Simulation summary

compound	symmetry	theory	remark	result	measured
Si26.8B12O40.4N20.8 glass	-	r²SCAN+rVV10	a learned potential made the glass; the cells have voids	longitudinal acoustic (LA) sound velocity vLA 6.89 km/s; transverse sound velocity 3.90 km/s	-
kagome Fe3Sn2	R-3m, No. 166	AM05	-	speed of sound for longitudinal waves 4.84 km/s; transverse sound velocity 2.74 km/s; Debye characteristic temperature 363 K	-
B21.3Mg17Si4.3O57.4 glass	-	r²SCAN+rVV10	a learned potential made the glass	longitudinal acoustic (LA) sound velocity vLA 6.27 km/s; transverse sound velocity 3.43 km/s	-
L10 FePt	P4/mmm, No. 123	AM05	-	speed of sound for longitudinal waves 4.95 km/s; transverse sound velocity 2.74 km/s; Debye characteristic temperature 380 K	FePt (L1_0, P4/mmm): Debye temperature 340 K (correlated Debye model)
amorphous Si50B41Zr9 oxide	-	r²SCAN+rVV10	a learned potential made the glass	longitudinal acoustic (LA) sound velocity vLA 4.59 km/s; transverse sound velocity 2.71 km/s	-